DFT results

At the PBEsol level, the (100) surface of Zn5SeTe4 (I-4m2) (4.2 Å film) shows a surface electron affinity of 3.4 eV.